r2SCAN run on Au5Rh (space group Cm) finished: states at the Fermi level = 0.44 per eV per atom
r2SCAN run on AgAl6 (space group R-3m) finished: states at the Fermi level = 0.31 per eV per atom
r2SCAN+rVV10 run on La4SiSbSe2 (space group P2/m) finished: states at the Fermi level = 0.29 per eV per atom
r2SCAN run on Cu5Ge2Ni (space group Pbam) finished: states at the Fermi level = 0.37 per eV per atom
r2SCAN run on CaNi5Si3 (space group Cmcm) finished: states at the Fermi level = 0.43 per eV per atom
r2SCAN run on CoRuY4 (space group C2/c) finished: states at the Fermi level = 0.72 per eV per atom
r2SCAN run on As3PPd4Sr2 (space group P-4m2) finished: states at the Fermi level = 0.49 per eV per atom
r2SCAN run on CGaNbV (space group P6_3mc) finished: states at the Fermi level = 0.55 per eV per atom
r2SCAN run on TaTi5 (space group Cm) finished: states at the Fermi level = 1.02 per eV per atom
r2SCAN run on Mn2NiPd5 (space group I4/mmm) finished: states at the Fermi level = 0.65 per eV per atom
r2SCAN run on AlInOY4 (space group Cmcm) finished: states at the Fermi level = 0.24 per eV per atom
r2SCAN run on Sc2NbPd9 (space group P4/mmm) finished: states at the Fermi level = 0.16 per eV per atom
r2SCAN run on CoFe4Ti5 (space group P4/mmm) finished: states at the Fermi level = 0.42 per eV per atom
r2SCAN run on AgIrLa2Mg4 (space group Amm2) finished: states at the Fermi level = 0.50 per eV per atom
r2SCAN run on Ca4RhPd3 (space group P4/mmm) finished: states at the Fermi level = 0.39 per eV per atom
r2SCAN run on Ag6AlSb (space group P4/mmm) finished: states at the Fermi level = 0.26 per eV per atom
r2SCAN+rVV10 run on SrPa2Se5 (space group I4/mcm) finished: states at the Fermi level = 0.41 per eV per atom
r2SCAN run on Au3Ba2Ge4Mg (space group P-4m2) finished: states at the Fermi level = 0.38 per eV per atom
r2SCAN run on La2ScAg (space group Imm2) finished: states at the Fermi level = 1.23 per eV per atom
r2SCAN run on As4HfSc2Y (space group P2/m) finished: states at the Fermi level = 0.22 per eV per atom
r2SCAN run on AuNi5Zn4 (space group P4/mmm) finished: states at the Fermi level = 0.53 per eV per atom
r2SCAN run on AgHfZn11 (space group C2/m) finished: states at the Fermi level = 0.20 per eV per atom
r2SCAN run on Mo5Rh6Pd (space group Immm) finished: states at the Fermi level = 0.60 per eV per atom
r2SCAN run on Ag3CaY2 (space group P4/mmm) finished: states at the Fermi level = 0.61 per eV per atom
r2SCAN run on LaSiZn (space group I-4m2) finished: states at the Fermi level = 0.45 per eV per atom
r2SCAN run on Ti2VW (space group F-43m) finished: states at the Fermi level = 1.20 per eV per atom
r2SCAN run on Nb5Ta4Zr (space group P4/mmm) finished: states at the Fermi level = 1.39 per eV per atom
r2SCAN run on tricobalt carbide (space group Pnma) finished: states at the Fermi level = 0.82 per eV per atom
r2SCAN run on Al2IrPdTi2 (space group P-6m2) finished: states at the Fermi level = 0.77 per eV per atom
r2SCAN run on ZrTi2Fe4As4 (space group Pm) finished: states at the Fermi level = 0.40 per eV per atom
r2SCAN run on Mn3Ga (space group Fm-3m) finished: states at the Fermi level = 0.58 per eV per atom
r2SCAN run on Al2LiRh (space group Fm-3m) finished: states at the Fermi level = 0.35 per eV per atom